Calculated properties

Q: What does PET-OMat-S (machine-learned potential) give for PtAgRhAl (Pmmm)?
A: The volume of the conventional unit cell (4 atoms) is 60.70 Å³ and the volume per atom is 15.17 Å³.